Calculated properties

Calculations on TiVF6 in Fm-3m, cubic with r2SCAN+U yield a ∂Eg/∂p of -21.2 meV/GPa, a calculated derivative of the band gap with respect to ln V of 1.96 eV, a calculated slope of the minimum direct gap vs. ln(V/V0) of 1.75 eV, a logarithmic derivative of the magnetic moment with respect to volume of 0.00 and a K of 92.3 GPa.
With MACE-MPA-0 (machine-learned potential), we obtain for ZrMnGe in I4/mmm, tetragonal a C44 of 59.98 GPa, a Poisson's ratio νH in the Hill approximation of 0.249, a polycrystalline longitudinal elastic wave velocity vl of 5.259 km s⁻¹, a polycrystalline shear wave velocity of 3.042 km s⁻¹ and a Debye temperature from elastic constants of 392.4 K.
With r2SCAN+rVV10, we obtain for anti-Th3P4-type Tb4Bi3 (remark: 4f moments left out) a magnetization M of 0.4 μ_B/atom.
Calculations on C3H10CdCl2O2S in Pna21 with r2SCAN+rVV10 yield a ∂Eg/∂p of 34.8 meV/GPa, a calculated derivative of the band gap with respect to ln V of -0.49 eV, a calculated slope of the minimum direct gap vs. ln(V/V0) of -0.48 eV and a K of 14.2 GPa.
With r²SCAN, we obtain for La2Rh4GaSn3 in P-4m2, tetragonal a lightness (L*) of 76, a CIE a* of -2, a CIELAB b* of 1 and a metric chroma C*ab of 3.
With r2SCAN+rVV10, we obtain for RbGd2CuSe4 in Cmcm, orthorhombic (at a temperature of 600 K) a median mean free path (MFP) of heat-conducting phonons of 16 nm, a median phonon group velocity (heat-carrying modes) of 1.8 km s⁻¹ and a thermal-conductivity-weighted median phonon lifetime of 7.8 ps.
With HSE06, we obtain for the H_i defect in Sr2GaSiP in P2_1/m, monoclinic (remark: further charges may be stable) a (−1/+1) defect level above the top of the valence band of 0.36 eV and a (−1/+1) defect level below the bottom of the conduction band of 0.08 eV.
With r2SCAN+rVV10, we obtain for LiTl3S2 in C2/m, monoclinic a conduction-band mass along the layers of 0.51 mₑ, a me* (DOS) of 1.4 mₑ, an effective density of states in the conduction band at 300 K of 4e+19 per cm³, an energy separation to the next conduction band of 0.70 eV, an effective mass of a hole (m*h) of 1.2 mₑ and an in-plane hole effective mass m*h,∥ of 1.9 mₑ.
With r2SCAN+SOC, we obtain for electron carriers in Ag2S in Cmcm, orthorhombic a largest ratio of power factor to scattering time at 300 K of 9.8 ×10¹⁰ W/(m K² s), a largest ratio of power factor to scattering time at 600 K of 35 ×10¹⁰ W/(m K² s) and a largest ratio of power factor to scattering time at 900 K of 68 ×10¹⁰ W/(m K² s).
With r2SCAN+rVV10, we obtain for the interface between Mo(110) and TaN(001) (rock salt type) a contact angle (CA) of 83.5 degrees and an interface distance d_int of 2.10 Å.
With r²SCAN, we obtain for HfZr2SnO8 in P-42m a lowest optical phonon frequency at Γ (imaginary shown as negative) of 113.6 cm^-1, an average high-frequency dielectric constant of 4.909, a mean long-wavelength refractive index of 2.216 and a birefringence (ne − no) of -0.009.
With BEEF-vdW, we obtain for Pt4PdNi7 in P-1 a magnetization M of 0.5 μ_B/atom.
With r²SCAN, we obtain for Ti3NbC in C2/m a V/N of 15 Å³ per atom.
Calculations on Th7Ni3 in P63mc with r²SCAN yield an average Bader volume per Th atom of 28.0 Å3 and an average Bader volume per Ni atom of 21.1 Å3.
With r²SCAN, we obtain for MgNbIr2 in P4/mmm, tetragonal a DOS at EF with SOC of 0.67 per eV per atom and a cohesive energy including spin-orbit coupling of 5.74 eV atom⁻¹.
With r²SCAN, we obtain for YCu4As2 in P4_2/mnm, tetragonal a ρλ product along the least favorable axis of 21.0 ×10⁻¹⁶ Ω m².
With r²SCAN, we obtain for Ti6O7 in P-1, triclinic a formation energy per atom of -2.8 eV atom⁻¹.
With HSE06, we obtain for the Mo_Sn defect in rutile SnO2 in P4_2/mnm, tetragonal (remark: further charges may be stable) a full width at half maximum of the emission band at 300 K for electron capture at charge +2 of 0.63 eV.
Calculations on Ag4SnSb in P4/mmm, tetragonal (+0.5% biaxial strain parallel to (110)) with HSE06 yield an average DOS within approximately ±0.2 eV of the Fermi level of 0.350 states/eV per atom.
Calculations on C4H10Cl2NOP in P2_1/c, monoclinic with HSE06 yield a calculated band gap of 5.9 eV.
Calculations on SiGe(110) contacted by CaSi with r2SCAN with HSE06 band edges yield a ΦBn of 0.766 eV and a ΦBp of 0.268 eV.
With r2SCAN+rVV10, we obtain for Na(110) deposited on Fe3Al2Si4(010) a shortest distance across the interface of 2.83 Å.
Calculations on electrons in YGaO3 in C2/c with HSE06+SOC yield a 900 K Seebeck coefficient when doped to 1e+18 carriers per cubic centimeter of -526 μV/K, a 900 K Seebeck coefficient when doped to 1e+19 carriers per cubic centimeter of -330 μV/K and a 900 K Seebeck coefficient when doped to 1e+20 carriers per cubic centimeter of -149 μV/K.
With HSE06+SOC, we obtain for BaP8 in P-1, triclinic a carrier concentration n = p in the undoped material at 900 K of 2.4e+16 per cm³.